Computed values

Formula; Space group; Case; Method; Remark; Result
Cr5Ge3B; P63/mcm; -; r2SCAN meta-GGA; -; "energy above the convex hull 99 meV atom⁻¹; crystal binding energy relative to isolated atoms 3.92 eV/atom; electronic DOS g(E_F) 0.52 per eV per atom; unrenormalized Sommerfeld coefficient γ_0 11.07 mJ/(mol K²); calculated density 7.41 g/cm³"
amorphous B59H41 at 1.820 g/cm³; -; -; r²SCAN+rVV10; "a learned potential made the glass; the glass is under strong stress"; "vibrational entropy at 300 K 0.624 k_B per atom; zero-point energy 188 meV atom⁻¹"
L12 Ni3Pt; -; biaxial ε_∥ = -1%, (111) plane; PBEsol+DMFT; -; electronic specific-heat coefficient γ 36.188 mJ/(mol K²)
Sn3La5Se; P6_3/mcm; -; r2SCAN meta-GGA; -; "energy above the convex hull 0.0 meV atom⁻¹; crystal binding energy relative to isolated atoms 4.79 eV/atom; electronic DOS g(E_F) 0.47 per eV per atom; unrenormalized Sommerfeld coefficient γ_0 9.90 mJ/(mol K²); calculated density 6.46 g/cm³; heat of formation with spin-orbit effects included -1.238 eV/atom"